Simulation summary

r2SCAN, harmonic gives Cu2HgS4Sn (No. 121) a maximum phonon wavenumber at the r2SCAN level of 351 cm⁻¹, a lowest phonon frequency at cell-doubling wave vectors from r2SCAN (negative values denote imaginary modes) of 32 cm⁻¹, an upper edge divided by lower edge of the lowest-frequency gap in the r2SCAN phonon spectrum (set to 1 without a gap) of 1.54, an RMS displacement of Sn along one axis at 0 K (r2SCAN) of 0.0386 angstrom, a mean vibration frequency of tin atoms with the r²SCAN meta-GGA of 139 cm⁻¹ and a r²SCAN average force constant of tin of 199 N/m.
r2SCAN, harmonic gives Sn3Ti5 (No. 193) a maximum phonon wavenumber at the r2SCAN level of 322 cm⁻¹, a lowest phonon frequency at cell-doubling wave vectors from r2SCAN (negative values denote imaginary modes) of 48 cm⁻¹ and an ω_upper/ω_lower of the lowest phonon gap (r2SCAN, 1 for no gap) of 1.03.